Crystal & Symmetry & System & Theory & Remark & Result & observed \\
\hline
ScMgHf & P4/nmm & - & r²SCAN & - & interband ε2 at 0.5 eV 92; interband ε2 at 0.75 eV 58; interband ε2 at 1 eV 41; interband ε2 at 1.25 eV 32; interband ε2 at 1.5 eV 29; interband ε2 at 2 eV 20 & - \\
Pd5Ga & P-62m & - & PET-MAD-S 1.6 (machine-learned potential) & - & frequency of the lowest Γ-point optical mode (negative values denote imaginary frequencies) 74.56 cm-1 & - \\
W3MoSe8 & P-6m2 & +2.4% biaxial strain in the (0001) plane & GFN1-xTB (tight binding) & doubtful: it relaxed to a cell whose proportions differ from the given one's by over 8%; without LO-TO splitting & top zone-centre optical mode 299 cm-1 & - \\
Cu2SiS3 & Cmc2_1 & - & r²SCAN & - & crystal density 3.99 g/cm3; E_hull (compound itself excluded from the hull) 8 meV/atom; energy of cohesion 4.10 eV atom⁻¹ & density = 3.81 g/cm³ (high-temperature form) \\
SrMgGe2O6 & C2/c & - & r²SCAN & - & energy above the convex hull 112 meV/atom; energy of cohesion 5.17 eV atom⁻¹; crystal density 4.04 g/cm3 & - \\
Co5MnO12 & C2/m & - & r2SCAN+U+rVV10 & - & stiffness matrix element C44 11.5 GPa; stiffness matrix element C55 13.0 GPa; stiffness matrix element C66 127 GPa; stiffness matrix element C15 -4.8 GPa; stiffness matrix element C25 4.7 GPa; stiffness matrix element C35 -0.1 GPa & - \\
Ba3Pt8Sn & R3m & - & r²SCAN & - & small-sphere absorption in water over the 400–700 nm range 13 μm²/μm³; small-sphere absorption in water over the 700–1350 nm range 5.4 μm²/μm³ & - \\
YNi2F7 & P21/c & - & r2SCAN+U & - & formation enthalpy -3.16 eV atom⁻¹ & - \\
K3Os(SO2)(CN)4·H2O & P-1 & (010) facet, outermost layer ONH, subsurface H & r2SCAN+rVV10 & - & specific surface energy 0.24 J m-2 & - \\
MnCrNbO6 & P312 & - & r²SCAN & - & volume per atom 10.0 Å3/atom & - \\
SrAl2Br8 & P2/c & - & HSE & - & theoretical Eg (direct) 5.26 eV; theoretical fundamental gap including spin–orbit effects 5.22 eV & - \\
Ta2Rh5Al & Pbam & - & r²SCAN & - & volume per atom 14.5 Å3/atom & - \\